First-principles data

Formula & Space group & Theory & Remark & Result \\
\hline
CsPtRb & F-43m, #216 & r²SCAN+rVV10 & - & magnetic moment 0.00 μB per formula unit \\
Fe2RaSe4 & I4/m, #87 & r²SCAN+rVV10 & - & net moment 0.00 μB/formula unit \\
LiMgPdAgSb2 & Pmm2 & r²SCAN+rVV10 & - & total spin moment 0.00 μB per formula unit \\
Ge8Mn9Nb2 & Pnma, #62 & r²SCAN & the magnetic order is undecided & net magnetic moment 0.00 μB/formula unit \\
AsLiSr & Pnma, #62 & r²SCANh & - & total magnetic moment 0.00 μB per formula unit \\
Al2Au2Cu & P-3m1, #164 & LDA & - & total magnetic moment 0.00 μB per formula unit \\
S4VW & P-6m2, #187 & PBE+D3(BJ) & another spin order may be lower & total magnetic moment 0.76 μB per formula unit \\
N5ScSi3 & P6_3/mmc, #194 & r²SCAN & - & net moment 0.00 μB/formula unit \\
ZrMnAl & Amm2 & r²SCAN & the magnetic order is undecided & net moment 1.15 μB/formula unit \\
Dy2Pd2TlTm3 & I-42m, #121 & r²SCAN & 4f moments left out; the magnetic order is undecided & total spin moment 0.6 μB per formula unit \\
La2TiScO6 & R-3 & GGA-PBE & another spin order may be lower & net moment per formula unit 1.0 μB \\
RuBrCl6 & C2/c & r²SCAN+rVV10 & - & magnetic moment 0.00 μB per formula unit \\
As2Mg4Se & R-3m, #166 & r²SCAN+rVV10 & - & total magnetic moment per formula unit 0.00 μB \\
BaMn2O7Sb2 & C2, #5 & PBE+U & another spin order may be lower & total spin moment 8.00 μB per formula unit \\
S2ScSe2Ta & C2/m, #12 & vdW-DF3-opt2 & - & net moment per formula unit 0.00 μB \\
AsMnSr & P4/nmm, #129 & rVV10 & not the ground state & total magnetic moment 1.93 μB per formula unit \\
As2Zr3 & Pnma, #62 & r²SCAN & - & total magnetization per formula unit 0.00 μ_B \\
BeFe2Ti & Fm-3m, #225 & r²SCAN & - & net magnetic moment 1.97 μB per formula unit \\
AgBa23O48TcW7 & I4mm, #107 & r²SCANh & - & total magnetic moment 0.00 μB per formula unit \\
Rh2SbV & I4/mmm, #139 & GGA-PBE & - & total magnetization per formula unit 0.00 μ_B \\
nickel bromide (NiBr2) & R-3m, #166 & PBE+D3(BJ) & other calculations of this phase find no net moment & magnetic moment 2.00 μB/formula unit \\
CsAg2IrCl8 & P-1 & r²SCAN+rVV10 & - & total magnetic moment 2.00 μB/formula unit \\
Sc5Ta2N8 & Immm & r²SCAN & - & magnetic moment 0.00 μB/formula unit \\
Nb3V2Ga3H & P63/mcm & r²SCAN & - & magnetic moment 0.00 μB/formula unit \\
NaLi3Cu2Sn2 & R3m & r²SCAN & - & magnetic moment 0.00 μB per formula unit \\
SSe4Zn5 & R3m, #160 & HSE06 & - & magnetic moment 0.00 μB per formula unit \\
Fe3LiO6 & R3, #146 & r²SCAN & - & magnetic moment 3.0 μB/formula unit \\
AlMo3N5 & P-1 & r²SCAN & - & magnetic moment 0.11 μB per formula unit \\
AsF6IrO2 & Cmmm, #65 & r²SCAN+D3(BJ) & another spin order may be lower & net moment per formula unit 2.0 μB \\
KO6RbTa2 & Cm, #8 & r²SCAN & - & net magnetic moment 0.00 μB/formula unit \\
O5RuW & I4mm, #107 & r²SCAN & another spin order may be lower & total magnetic moment 1.50 μB/formula unit \\
sodium indate (NaInO2) & R-3m, #166 & r²SCAN & - & magnetic moment per formula unit 0.00 μB \\